Calculated properties

Task: estimate the r2SCAN+rVV10 result for Ti$_{4}$NiPt$_{3}$Ge$_{4}$ (P$\bar{4}$3m).
Answer: conventional cell volume (12 atoms) 201.5 Å³

Task: estimate the DFT-PBEsol result for Ag$_{3}$Ti$_{5}$ (Amm2).
Answer: conventional cell volume 263.0 Å³ and number of atoms in the cell 16

Q: What does DFT (r2SCAN) give for Ca$_{2}$ScS$_{3}$ (P$\bar{3}$m1)?
A: The conventional cell volume is 125.5 Å³ and the number of atoms in the cell is 6.

Task: estimate the AM05 result for D03 triiron aluminide.
Answer: conventional cell volume (16 atoms) 179.3 Å³

Q: What does SOGGA give for La2FeRhO6 (R-3)?
A: The conventional cell volume (hexagonal axes) is 355.5 Å³ and the number of atoms in the cell is 30.

Task: estimate the hybrid DFT (HSE06) result for Mg10Ni5Sc4O21 (C2/m).
Answer: conventional cell volume (Z = 2) 799.2 Å³ and volume per atom 9.990 Å³

Task: estimate the HSEsol result for BaEr$_{2}$Se$_{4}$ (Pnma).
Answer: conventional cell volume 769.4 Å³ and number of atoms in the cell 28

Q: What does TM give for CoNi7 (Fm-3m)?
A: The conventional cell volume is 334.3 Å³, the number of formula units Z is 4 and the volume per atom is 10.45 Å³.

Q: What does r2SCAN+D4 give for paraelectric antimony sulfoiodide?
A: The conventional cell volume (Z = 4) is 367.1 Å³.

Q: What does vdW-DF3-opt1 give for BaPbBr (R$\bar{3}$m)?
A: The conventional cell volume (hexagonal axes, Z = 6) is 660.5 Å³ and the volume per atom is 36.69 Å³.

Task: estimate the hybrid DFT (HSE06) result for palladium(II) fluoride (I4$_{1}$/amd).
Answer: conventional cell volume 185.8 Å³, number of atoms in the cell 12 and volume per atom 15.48 Å³

Task: estimate the DFT (LDA) result for CsCl-type LiHg (Pm-3m).
Answer: conventional cell volume (2 atoms) 33.24 Å³

Task: estimate the DFT-PBE result for TaC (F-43m).
Answer: conventional cell volume 112.7 Å³, number of atoms in the cell 8 and volume per atom 14.09 Å³

Q: What does DFT-PBEsol give for 2H-Si$_{0.5}$Ge$_{0.5}$?
A: The conventional cell volume is 84.74 Å³, the number of atoms in the cell is 4 and the volume per atom is 21.19 Å³.

Q: What does hybrid DFT (HSE06) give for ScNi (Pm$\bar{3}$m)?
A: The conventional cell volume is 31.34 Å³ and the number of atoms in the cell is 2.

Q: What does DFT-PBEsol give for Hg$_{2}$SnGeAs$_{4}$ (I$\bar{4}$2m)?
A: The conventional cell volume is 427.1 Å³ and the number of atoms in the cell is 16.

Q: What does PET-MAD-S 1.6 (machine-learned potential) give for La2AlSi2 (Immm)?
A: The conventional cell volume (10 atoms) is 233.2 Å³ and the volume per atom is 23.32 Å³.

Q: What does HSE06+D3 give for KY$_{2}$BiS$_{6}$ (Cm)?
A: The conventional cell volume is 512.2 Å³ and the number of formula units Z is 2.

Task: estimate the PET-OMat-S+D3(BJ) (machine-learned potential) result for Sc5YN6 (P4/mmm).
Answer: conventional cell volume 141.7 Å³, number of atoms in the cell 12 and volume per atom 11.80 Å³

Q: What does DFT (r2SCAN) give for silver tetracyanoborate (P$\bar{4}$3m)?
A: The conventional cell volume (10 atoms) is 189.5 Å³.

Q: What does hybrid DFT (HSE06) give for NaZn$_{2}$AlO$_{4}$ (I$\bar{4}$2m)?
A: The conventional cell volume (Z = 2) is 191.0 Å³.

Q: What does DFT (r2SCAN) give for TaNiCoCu3 (R3m)?
A: The conventional cell volume (hexagonal axes) is 217.0 Å³ and the number of atoms in the cell is 18.

Task: estimate the DFT-PBE result for GaAl2 (C2/m).
Answer: conventional cell volume (12 atoms) 206.5 Å³ and volume per atom 17.21 Å³

Task: estimate the r2SCANh result for Li$_{2}$TlSb (Fm$\bar{3}$m).
Answer: conventional cell volume 346.9 Å³ and number of atoms in the cell 16

Task: estimate the hybrid DFT (HSE06) result for Mn$_{2}$GaSi (Immm) (remark: doubtful).
Answer: conventional cell volume 122.6 Å³ and number of formula units Z 2

Q: What does DFT (LDA) give for Si$_{5}$Ge$_{3}$Sn$_{2}$ (R3m)?
A: The conventional cell volume (hexagonal axes) is 680.6 Å³, the number of formula units Z is 3 and the volume per atom is 22.69 Å³.

Task: estimate the r2SCAN+rVV10 result for CTeO5 (P21/c).
Answer: conventional cell volume 415.2 Å³ and number of formula units Z 4

Task: estimate the vdW-DF3-opt2 result for SrAgPd$_{2}$Ga (I$\bar{4}$m2).
Answer: conventional cell volume (10 atoms) 208.4 Å³

Q: What does hybrid DFT (HSE06) give for ZnSc$_{4}$P$_{4}$S (R3m)?
A: The conventional cell volume (hexagonal axes) is 747.2 Å³ and the number of atoms in the cell is 30.

Q: What does DFT (LDA) give for gray tin (tin)?
A: The conventional cell volume is 263.6 Å³ and the number of atoms in the cell is 8.

Task: estimate the DFT-PBE result for Ga2AlPAs2 (I-4m2).
Answer: conventional cell volume (Z = 2) 272.4 Å³

Task: estimate the r2SCAN+rVV10 result for Rb4AuS (R-3m).
Answer: conventional cell volume (hexagonal axes) 751.3 Å³ and number of atoms in the cell 18